formula	symmetry	method	result
CsCd2	No. 74	r2SCAN	E above hull 59 meV/atom; cohesive energy 0.97 eV per atom; total density of states (TDOS) at E_F 0.67 per eV per atom; bare linear specific-heat coefficient γ_b 4.71 mJ/(mol K²); theoretical density 5.33 g/cc
In2Ga5	No. 12	r2SCAN	cohesive energy 2.67 eV per atom; total density of states (TDOS) at E_F 0.35 per eV per atom; bare linear specific-heat coefficient γ_b 5.81 mJ/(mol K²); theoretical density 6.51 g/cc
Cu2HgSnSeS3	No. 8	r2SCAN	constant-volume heat capacity at 50 K 72.8 J/(mol K); constant-volume heat capacity at 100 K 127.2 J/(mol K); constant-volume heat capacity at 200 K 172.8 J/(mol K); constant-volume heat capacity at 298 K 186.4 J/(mol K); constant-volume heat capacity at 600 K 196.0 J/(mol K); constant-volume heat capacity at 1000 K 198.4 J/(mol K)
Ti3PdN	No. 63	r2SCAN	E above hull 17 meV/atom; cohesive energy 5.69 eV per atom; total density of states (TDOS) at E_F 0.69 per eV per atom; bare linear specific-heat coefficient γ_b 8.15 mJ/(mol K²); theoretical density 6.42 g/cc